First-principles data

PtRhMg2 [Fm-3m]
functional: DFT-PBEsol
volume of the conventional unit cell (16 atoms): 237.8 Å³

CuAgO2 [P21/c]
functional: DFT-PBEsol
unit cell volume: 91.07 Å³
number of atoms in the cell: 8

GeTe2 [P21/c]
functional: rev-vdW-DF2
cell volume (Z = 4): 379.7 Å³

Y2CaSi6 [P6/mmm]
functional: DFT-r2SCAN
cell volume: 174.7 Å³
number of atoms in the cell: 9